DFT results

| compound | symmetry | system | functional | remark | result | experimental value |
|---|---|---|---|---|---|---|
| Fddd TiSi2(111) on P31c Si3N4(10-10) | - | - | r2SCAN+rVV10 with HSE06 band edges | this method failed a lab check: a barrier's change between two metals on one substrate | electron barrier 3.59 eV; hole barrier 2.55 eV | - |
| As2O6Pb | P-31m, No. 162 | free holes | r2SCAN+SOC | - | Seebeck coefficient at 300 K (doping 1e+18 per cm³) 503 μV/K; Seebeck coefficient at 300 K (doping 1e+19 per cm³) 307 μV/K; Seebeck coefficient at 300 K (doping 1e+20 per cm³) 132 μV/K; Seebeck coefficient at 300 K (doping 1e+21 per cm³) 43 μV/K | - |
| CuGaSSe | Cc, No. 9 | - | r2SCAN shifted to the HSE06 gap | - | calculated onset above band gap 0.13 eV; onset of direct absorption at 10 per μm 2.89 eV; direct absorption at 589 nm 3.7 per μm; efficiency of an ideal solar cell 0.5 μm thick by direct absorption 24.8 % | - |
| orthorhombic perovskite F3MgNa | - | - | r2SCAN meta-GGA | - | density 3.12 g/cm³; energy above competing phases -24 meV/atom; cohesive energy 4.60 eV/atom | density 3.03 g/cm³ (neighborite) |
| cesium copper phosphide (Cs2CuP) | Cmcm, No. 63 | - | HSE06 hybrid DFT | - | calculated band gap 1.58 eV | - |
| Ta(110) [Im-3m]/SrGeO3(11-1) [C2/c] Schottky contact | - | - | r2SCAN+rVV10 with HSE06 band edges | this method failed a lab check: a barrier's change between two metals on one substrate | electron barrier 0.460 eV; hole barrier 4.81 eV | - |
| TlHP2O7 | P21/c | - | r2SCAN meta-GGA | - | energy above hull 0.0 meV/atom; cohesive energy 4.66 eV/atom; density 4.43 g/cm³; formation energy with spin-orbit coupling -1.822 eV/atom | - |
| Ag3US4 | P2/c | - | r2SCAN meta-GGA | - | energy above hull 0.0 meV/atom; cohesive energy 4.01 eV/atom; density 7.03 g/cm³; formation energy with spin-orbit coupling -0.778 eV/atom | - |